DFT results

Mg3P2 (P-3m1)
functional: r²SCAN+rVV10
unit cell volume: 96.60 Å³
number of atoms in the cell: 5
volume per atom: 19.32 Å³

Fe2 Ir1 Ni5 (Pbam)
functional: r2SCAN
unit cell volume (16 atoms): 183.2 Å³
volume per atom: 11.45 Å³

N3 Sc2 Y1 (P-3m1)
functional: PBEsol
unit cell volume (Z = 1): 73.22 Å³

ω-Zr (P6/mmm)
functional: r2SCAN
unit cell volume (3 atoms): 69.42 Å³
volume per atom: 23.14 Å³

AlAs (P63/mmc)
functional: PBEsol
unit cell volume (Z = 2): 87.57 Å³
volume per atom: 21.89 Å³

Ga1 Li1 O2 (Pmc2₁)
functional: HSE06
unit cell volume: 85.36 Å³
number of formula units Z: 2
volume per atom: 10.67 Å³

rock-salt GeSe (Fm-3m)
functional: LDA
unit cell volume (Z = 4): 168.1 Å³

Cd2 Eu1 P2 (P-3m1)
functional: vdW-DF2
unit cell volume (Z = 1): 128.6 Å³

H3 Ir1 (R-3c)
functional: SevenNet-l3i5 (machine-learned potential)
unit cell volume (hexagonal axes, 24 atoms): 188.5 Å³
volume per atom: 7.852 Å³

Ag1 Eu1 Pt4 (F-43m)
functional: PBEsol+U
remark: not the ground state
unit cell volume (24 atoms): 428.4 Å³

As1 Bi6 La3 Sb2 (C2/m)
functional: HISS
unit cell volume: 707.4 Å³
number of atoms in the cell: 24
volume per atom: 29.48 Å³

Ag2CdSiTe4 (I-42m)
functional: PET-OMAD-S+D3(BJ) (machine-learned potential)
unit cell volume: 472.6 Å³
number of formula units Z: 2